{"formula": "PbS", "sg": "Pnma, No. 62", "xc": "r2SCAN+rVV10", "mean onsite force constant of the lead atoms [N/m]": 65, "mean onsite force constant of the sulfur atoms [N/m]": 69}
{"formula": "LiVO(PO4)", "sg": "Pnma, No. 62", "xc": "r2SCAN+U", "mean onsite force constant of the lithium atoms [N/m]": 48, "mean onsite force constant of the vanadium atoms [N/m]": 514, "mean onsite force constant of the phosphorus atoms [N/m]": 984, "mean onsite force constant of the oxygen atoms [N/m]": 335}
{"formula": "Li2Mn(SO4)2", "sg": "P21/c, No. 14", "xc": "r2SCAN+U", "mean onsite force constant of the lithium atoms [N/m]": 62, "mean onsite force constant of the manganese atoms [N/m]": 134, "mean onsite force constant of the sulfur atoms [N/m]": 1263, "mean onsite force constant of the oxygen atoms [N/m]": 368}
{"formula": "Ba2ZnHfS5", "sg": "Cmc21, No. 36", "xc": "r2SCAN+rVV10", "mean onsite force constant of the barium atoms [N/m]": 85, "mean onsite force constant of the zinc atoms [N/m]": 105, "mean onsite force constant of the hafnium atoms [N/m]": 157, "mean onsite force constant of the sulfur atoms [N/m]": 111}
{"formula": "CsAgF3", "sg": "I4/mcm, No. 140", "xc": "DFT-r2SCAN", "mean onsite force constant of the cesium atoms [N/m]": 38, "mean onsite force constant of the silver atoms [N/m]": 218, "mean onsite force constant of the fluorine atoms [N/m]": 66}
{"formula": "BaAgPdF6", "sg": "P1, No. 1", "xc": "DFT-r2SCAN", "mean onsite force constant of the silver atoms [N/m]": 30, "mean onsite force constant of the barium atoms [N/m]": 105, "mean onsite force constant of the palladium atoms [N/m]": 479, "mean onsite force constant of the fluorine atoms [N/m]": 94}
{"formula": "CaIn", "sg": "Pm-3m, No. 221", "xc": "DFT-r2SCAN", "mean onsite force constant of the calcium atoms [N/m]": 59, "mean onsite force constant of the indium atoms [N/m]": 45}
{"formula": "CrSnF4", "sg": "C2/c, No. 15", "xc": "r2SCAN+U", "mean onsite force constant of the chromium atoms [N/m]": 225, "mean onsite force constant of the tin atoms [N/m]": 152, "mean onsite force constant of the fluorine atoms [N/m]": 96}
{"formula": "PbSe3", "sg": "P21/m, No. 11", "xc": "r2SCAN+rVV10", "mean onsite force constant of the lead atoms [N/m]": 68, "mean onsite force constant of the selenium atoms [N/m]": 111}